Computed values

compound & space group & functional & result \\
\hline
RhIn₃ & P4₂/mnm & r2SCAN meta-GGA & unit cell volume 355.0 Å³; number of formula units Z 4; volume per atom 22.19 Å³ \\
SrPt₄As₆ & C2/c & MACE-MPA-0 (machine-learned potential) & volume of the conventional unit cell (44 atoms) 894.9 Å³; volume per atom 20.34 Å³ \\
CsGdHgSe3 & Cmcm & BLYP & conventional cell volume (24 atoms) 866.4 Å³ \\
RhSi (rhodium silicide) & P2₁/c & revTPSS & conventional cell volume (8 atoms) 102.9 Å³; volume per atom 12.86 Å³ \\